We ran r2SCAN on Sc8NiZn2 (C2/m) and found that its minimum scandium–nickel bond distance d_min is 2.65 Å and its minimum scandium–zinc bond distance d_min is 2.66 Å.